When Li2SiO3 (lithium metasilicate) in Cmc2_1 is calculated with a calculation of effective masses (r2SCAN on HSE06's structure, without spin-orbit coupling), the average hole effective mass is 2.78 m0, the electron DOS mass is 0.56 m0, the effective electron mass mn* in the direction of lowest mass is 0.52 m0, the maximum directional electron effective mass is 0.63 m0, the interband spacing to the next-higher band at the electron band edge is 3.53 eV and the hole DOS mass is 4.90 m0.
When K3Na3H2Te2 in R-3m is calculated with r2SCAN, averaged at 300 K, the average hole effective mass is 1.52 m0.
When TaO2I in Cmcm is calculated with r2SCAN, averaged at 300 K, the average hole effective mass is 0.88 m0.
We ran r2SCAN+rVV10, averaged at 300 K on AgCdTeI in R3m and found that its average hole effective mass is 0.66 m0.
Experimentally, CuGaSe2 (I-42d) has a hole mass of 1.2 m_e. We ran r2SCAN, averaged at 300 K on chalcopyrite copper gallium diselenide in I-42d and found that its average hole effective mass is 0.63 m0.
When In4Te4SeS in P3m1 is calculated with r2SCAN+rVV10, averaged at 300 K, the average hole effective mass is 1.52 m0.
We ran r2SCAN+rVV10, averaged at 300 K on CaMn2As2 in P-3m1 and found that its average hole effective mass is 0.46 m0.
When ThSe2Cl2 in C2/m is calculated with r2SCAN+rVV10, averaged at 300 K, the average hole effective mass is 1.32 m0.
We ran a calculation of effective masses (r2SCAN on HSE06's structure, without spin-orbit coupling) on chalcopyrite silver gallium sulfide in I-42d and found that its average hole effective mass is 1.06 m0, its electron DOS mass is 0.18 m0, its effective electron mass mn* in the direction of lowest mass is 0.18 m0, its maximum directional electron effective mass is 0.20 m0, its interband spacing to the next-higher band at the electron band edge is 1.63 eV and its hole DOS mass is 1.28 m0.
We ran r2SCAN, averaged at 300 K on Ca2B2O5 (calcium pyroborate) in P2_1/c and found that its average hole effective mass is 3.64 m0.